Simulation summary

Calculations on Ba2Mg5In5 [Pmmm] with r2SCAN meta-GGA yield a DOS at the Fermi level of 0.42 per eV per atom.